1. Bi2Si3O9 (space group P63/m), interstitial H: DD-RSH-CAM charge-state transition level (+/−) referenced to the VBM 4.79 eV, charge-state transition level (+/−) under the CBM 1.85 eV
2. Y6Mg2AlIn3 (space group I4mm): r2SCAN frequency of the lowest Γ-point optical mode (negative values denote imaginary frequencies) 63.60 cm-1